Simulation summary

ordered LiTa0.125Nb0.875O3 (space group R3), Y_Ta center / the study of a defect (r2SCAN, along one configuration coordinate) / defect emission linewidth (FWHM) at room temperature 0.90 eV / HR factor of the defect 124.7